- Fe₂RuScO₆ in R3: PBEsol cell volume V (hexagonal axes, 30 atoms) 312.0 Å³, volume per atom 10.40 Å³
- Pt₂Ti in I4₁/amd: PBEsol cell volume V 357.6 Å³, number of formula units Z 8, volume per atom 14.90 Å³
- ThLaBa₂O₆ in P2₁/c: r2SCAN cell volume V 369.0 Å³, number of atoms in the cell 20
- Ir₂Si in P6̄2m: r2SCAN cell volume V (9 atoms) 125.8 Å³
- Nb₃B₄ in Immm: LDA cell volume V (14 atoms) 141.6 Å³, volume per atom 10.11 Å³
- VPtSe3Te in Pm: r²SCAN+D3(BJ) cell volume V (Z = 1) 133.2 Å³, volume per atom 22.20 Å³
- TaLuSr₂O₆ in P2₁/c: r2SCAN cell volume V (Z = 2) 271.6 Å³, volume per atom 13.58 Å³
- K2VCS in P-6m2: PBE cell volume V 115.5 Å³, number of formula units Z 1